the junction between KTaO3 and SrHfO3, strained to KTaO3 (001) was studied in a dielectric-dependent hybrid with spin–orbit coupling (remark: this method failed a lab check: barrier for electrons), where its E_c(second layer) - E_c(first layer) equals 2.366 eV.
Cl replacing O in Rb2WO4 (rubidium tungstate) (space group C2/m, monoclinic) (on the 8j site with fractional coordinates 0.14, 0.27, 0.08) was studied in r2SCAN with HSE06 band edges (remark: further charges may be stable), where its spectral width of the emission at T = 300 K (h⁺ capture, initial q = 0) equals 0.74 eV.
Within PBEsol+DMFT, FePd3Ag (space group Cmcm, orthorhombic) is found to have a maximum dynamically screened moment of a d shell in the paramagnetic state of 2.991 Bohr magnetons and a maximum instantaneous local moment of a d shell of 3.086 Bohr magnetons.
Within r2SCAN with spin–orbit coupling, electron carriers in SnSb2Te4 (space group R-3m, rhombohedral) (remark: The undoped crystal's own electrons and holes change the coefficient by 10 μV/K or more up to 10¹⁸ per cm³ at 300 K, up to 10¹⁹ at 600 K and up to 10²⁰ at 900 K, and the second set's often at heavier doping and lower temperature too. Those values, of which some even have their sign reversed, hang on the gap, and on giving electrons and holes the same relaxation time. r2SCAN usually makes a gap too narrow. HSE06 gives these bands a gap of 0.12 eV) is found to have a largest ratio of power factor to scattering time at 300 K of 31 ×10¹⁰ W/(m K² s) and a largest ratio of power factor to scattering time at 900 K of 120 ×10¹⁰ W/(m K² s).